Computed values

compound & symmetry & functional & remark & result \\
\hline
CuMnZrS4 & Imma & DFT (PBEsol) & - & net moment per formula unit 3.43 μB \\
orthorhombic BaNi$_2$P$_8$ & Imm2 & DFT (r2SCAN) & - & net moment 0.00 μB/formula unit \\
tetragonal Ba$_2$Mn$_2$O$_7$Sr & I4/mmm & PBE+U & another spin order may be lower & total magnetic moment per formula unit 6.86 μB \\
schafarzikite-type zinc antimonite & - & HSEsol & - & total magnetization per formula unit 0.00 μB \\
monoclinic Fe$_2$O$_7$Ti$_2$ & Cc & r2SCAN+U & - & magnetic moment 0.00 μB per formula unit \\
orthorhombic BiLu$_2$Sc$_2$SiTe$_2$ & Cmmm & DFT (r2SCAN) & - & magnetic moment 0.00 μB per formula unit \\
rhombohedral La$_3$O$_{13}$PaTh$_3$ & R3 & DFT (r2SCAN) & - & net magnetic moment 0.00 μB per formula unit \\
trigonal BiGeO$_6$Sb & P-31c & hybrid DFT (HSE06) & - & magnetic moment 0.00 μB/formula unit \\
tetragonal CrN$_4$SZn$_4$ & I-4 & r2SCAN+rVV10 & - & total spin moment 0.00 μB per formula unit \\
hexagonal AsClFe$_2$ & P-6m2 & DFT (PBEsol) & another spin order may be lower & total magnetic moment per formula unit 3.68 μB \\
KNa2CuO2 & C2/m & r2SCAN+rVV10 & - & total spin moment 0.00 μB per formula unit \\
La3Co2Si3 & P21/m & DFT (r2SCAN) & - & total magnetization per formula unit 0.00 μB \\
GeHgLi₂O₄ & I4̄2m & DFT (PBEsol) & - & magnetic moment 0.00 μB per formula unit \\
CoRuAg14 & Cmmm & HSE12s & another spin order may be lower & magnetic moment 3.92 μB per formula unit \\
InLiMn2O4 & Pmm2 & DFT (PBEsol) & another spin order may be lower & total spin moment 9.88 μB/formula unit \\
tetragonal FeNiPt$_2$ & P4/mmm & WC & - & net moment per formula unit 4.66 μB \\